First-principles data

r2SCAN+rVV10 predicts that LiScTeSe in P3m1 has a mean Li Bader volume of 4.0 Å³, a mean Sc Bader volume of 11.3 Å³, a mean Te Bader volume of 45.7 Å³ and a mean Se Bader volume of 39.8 Å³. r2SCAN+rVV10 gives Rb3CuS2 in R-3c, No. 167 a mean Rb Bader volume of 30.9 Å³, a mean Cu Bader volume of 25.0 Å³ and a mean S Bader volume of 40.2 Å³. r2SCAN+rVV10 gives BaAu2GeSe3S in P1, No. 1 a mean Ba Bader volume of 28.5 Å³, a mean Au Bader volume of 26.9 Å³, a mean Ge Bader volume of 14.7 Å³, a mean Se Bader volume of 30.1 Å³ and a mean S Bader volume of 27.2 Å³. r²SCAN predicts that SrAu5In in I-4m2, No. 119 has a mean Sr Bader volume of 17.5 Å³, a mean Au Bader volume of 22.2 Å³ and a mean In Bader volume of 16.7 Å³. r²SCAN gives FeNiRh6 in P4/mmm a mean Fe Bader volume of 9.8 Å³, a mean Ni Bader volume of 10.3 Å³ and a mean Rh Bader volume of 14.4 Å³. r²SCAN predicts that SrZn2Ti2O7 in Imm2, No. 44 has a mean Sr Bader volume of 16.3 Å³, a mean Zn Bader volume of 9.8 Å³, a mean Ti Bader volume of 7.4 Å³ and a mean O Bader volume of 13.6 Å³. r²SCAN predicts that LaVO4 (lanthanum vanadate) in I41/a, No. 88 has a mean La Bader volume of 17.7 Å³, a mean V Bader volume of 7.1 Å³ and a mean O Bader volume of 14.0 Å³. r2SCAN+rVV10 gives FeTaSe3 in P21/m, No. 11 a mean Fe Bader volume of 12.2 Å³, a mean Ta Bader volume of 13.4 Å³ and a mean Se Bader volume of 27.9 Å³. r²SCAN predicts that CrMnCo2 in P4/mmm has a mean Cr Bader volume of 10.3 Å³, a mean Mn Bader volume of 10.5 Å³ and a mean Co Bader volume of 12.5 Å³. r2SCAN+rVV10 predicts that BaCa2GeBr8 in P2/m, No. 10 has a mean Ba Bader volume of 27.9 Å³, a mean Ca Bader volume of 14.1 Å³, a mean Ge Bader volume of 17.9 Å³ and a mean Br Bader volume of 40.8 Å³. r2SCAN+rVV10 gives Ba6AsPo2I3 in C2/m a mean Ba Bader volume of 31.1 Å³, a mean As Bader volume of 48.6 Å³, a mean Po Bader volume of 57.7 Å³ and a mean I Bader volume of 53.9 Å³. r2SCAN+rVV10 predicts that Y3Sc2Sb3 in P63/mcm, No. 193 has a mean Y Bader volume of 19.4 Å³, a mean Sc Bader volume of 13.7 Å³ and a mean Sb Bader volume of 37.9 Å³. r²SCAN gives KAtO3 in R3m, No. 160 a mean K Bader volume of 19.4 Å³, a mean At Bader volume of 15.2 Å³ and a mean O Bader volume of 16.5 Å³. r2SCAN+rVV10 gives C2H6KN4O4P in Fdd2, No. 43 a mean K Bader volume of 20.2 Å³, a mean C Bader volume of 4.1 Å³, a mean P Bader volume of 3.2 Å³, a mean O Bader volume of 16.9 Å³, a mean N Bader volume of 15.3 Å³ and a mean H Bader volume of 2.5 Å³. r²SCAN predicts that Bi2CdNpO8 in Cmmm has a mean Bi Bader volume of 15.6 Å³, a mean Cd Bader volume of 15.2 Å³, a mean Np Bader volume of 14.2 Å³ and a mean O Bader volume of 14.7 Å³. r²SCAN gives K2PaSbO6 in P4/mmm a mean K Bader volume of 17.1 Å³, a mean Pa Bader volume of 15.1 Å³, a mean Sb Bader volume of 9.3 Å³ and a mean O Bader volume of 14.4 Å³. r²SCAN predicts that La2MgGaN in P4/mmm, No. 123 has a mean La Bader volume of 23.9 Å³, a mean Mg Bader volume of 8.4 Å³, a mean Ga Bader volume of 39.8 Å³ and a mean N Bader volume of 17.8 Å³. r2SCAN+rVV10 predicts that NaLiTeCl6 in P-31c, No. 163 has a mean Na Bader volume of 9.4 Å³, a mean Li Bader volume of 3.6 Å³, a mean Te Bader volume of 17.1 Å³ and a mean Cl Bader volume of 31.6 Å³. r2SCAN+rVV10 predicts that ScSiSe3 in R-3, No. 148 has a mean Sc Bader volume of 11.0 Å³, a mean Si Bader volume of 10.4 Å³ and a mean Se Bader volume of 33.4 Å³. r2SCAN+rVV10 predicts that EuSn3I8 in R-3m, No. 166 has a mean Eu Bader volume of 21.7 Å³, a mean Sn Bader volume of 25.3 Å³ and a mean I Bader volume of 49.4 Å³. r²SCAN predicts that Cu4(NH3)(CN2)2 in P63mc, No. 186 has a mean Cu Bader volume of 14.3 Å³, a mean C Bader volume of 6.3 Å³, a mean N Bader volume of 14.0 Å³ and a mean H Bader volume of 3.2 Å³. r2SCAN+rVV10 gives NaScSn2Cl8 in P2/m, No. 10 a mean Na Bader volume of 9.4 Å³, a mean Sc Bader volume of 9.7 Å³, a mean Sn Bader volume of 22.2 Å³ and a mean Cl Bader volume of 32.6 Å³. r²SCAN gives Ta2Ga2Al in C2/c, No. 15 a mean Ta Bader volume of 17.0 Å³, a mean Ga Bader volume of 17.5 Å³ and a mean Al Bader volume of 10.0 Å³. r²SCAN gives Zr4MoCu3 in P4/mmm, No. 123 a mean Zr Bader volume of 15.6 Å³, a mean Mo Bader volume of 21.8 Å³ and a mean Cu Bader volume of 19.1 Å³. r²SCAN gives Pt5ZnAs in P4/mmm, No. 123 a mean Pt Bader volume of 17.4 Å³, a mean Zn Bader volume of 9.8 Å³ and a mean As Bader volume of 12.8 Å³. r2SCAN+U predicts that AlTi2O5 in Cmcm has a mean Al Bader volume of 3.2 Å³, a mean Ti Bader volume of 7.8 Å³ and a mean O Bader volume of 13.7 Å³. r2SCAN+rVV10 gives BaAu2SnBi in I-4m2, No. 119 a mean Ba Bader volume of 27.6 Å³, a mean Au Bader volume of 27.7 Å³, a mean Sn Bader volume of 25.6 Å³ and a mean Bi Bader volume of 28.1 Å³. r2SCAN+rVV10 gives TlBeMnTe3 in Cmcm, No. 63 a mean Tl Bader volume of 29.5 Å³, a mean Be Bader volume of 3.1 Å³, a mean Mn Bader volume of 13.0 Å³ and a mean Te Bader volume of 38.2 Å³. r²SCAN predicts that Na3Fe2Se4 in Pnma, No. 62 has a mean Na Bader volume of 10.1 Å³, a mean Fe Bader volume of 13.2 Å³ and a mean Se Bader volume of 38.7 Å³. r²SCAN gives YCo4Al8 in I4/mmm a mean Y Bader volume of 14.6 Å³, a mean Co Bader volume of 21.0 Å³ and a mean Al Bader volume of 10.6 Å³. r²SCAN gives Cu2CdSiSe2S2 in Fmm2, No. 42 a mean Cu Bader volume of 14.5 Å³, a mean Cd Bader volume of 20.1 Å³, a mean Si Bader volume of 7.6 Å³, a mean Se Bader volume of 28.9 Å³ and a mean S Bader volume of 25.4 Å³. r2SCAN+U predicts that K3Ca2WO6 in C2/m has a mean K Bader volume of 17.9 Å³, a mean Ca Bader volume of 11.8 Å³, a mean W Bader volume of 10.2 Å³ and a mean O Bader volume of 15.1 Å³.